Calculated properties

When bcc Mo is calculated with DFT-PBE, the unit cell volume is 31.53 Å³ and the number of atoms in the cell is 2.

When CsF₅Ge in C222₁, orthorhombic is calculated with DFT-PBE, the cell volume V (28 atoms) is 536.2 Å³.

We ran SevenNet-l3i5 (machine-learned potential) on Na7LiO8 in C2/m and found that its conventional cell volume is 394.4 Å³ and its number of atoms in the cell is 32.

We ran DFT-PBE on KPd3Si in Pm-3m and found that its unit cell volume is 103.1 Å³, its number of atoms in the cell is 5 and its volume per atom is 20.63 Å³.

When Sc3Zr in P4/mmm is calculated with DFT-r2SCAN, the unit cell volume (4 atoms) is 97.58 Å³ and the volume per atom is 24.40 Å³.

We ran DFT (LDA) on La₂O₆ScY in R3, rhombohedral and found that its conventional cell volume (hexagonal axes, 30 atoms) is 434.1 Å³.

We ran DFT-PBEsol on Al₂AuIS₃ in Cm, monoclinic and found that its unit-cell volume is 327.4 Å³ and its number of atoms in the cell is 14.

We ran optB88-vdW on GeO₈Sn₃ in Cm, monoclinic and found that its unit cell volume is 337.6 Å³ and its number of formula units Z is 2.

When Ge₃TaTiV in Imm2, orthorhombic is calculated with MACE-MPA-0 (machine-learned potential), the volume of the conventional unit cell is 201.0 Å³ and the number of formula units Z is 2.

When CdZnBe3S5 in P21 is calculated with HSEsol, the volume of the conventional unit cell (20 atoms) is 335.6 Å³ and the volume per atom is 16.78 Å³.

When Bi₂Mn₃Si in Amm2, orthorhombic is calculated with r2SCAN+rVV10, the unit cell volume is 1542 Å³ and the number of atoms in the cell is 84.

We ran MACE-MPA-0 (machine-learned potential) on Si₃Sn in P3m1, trigonal and found that its unit cell volume (4 atoms) is 95.82 Å³.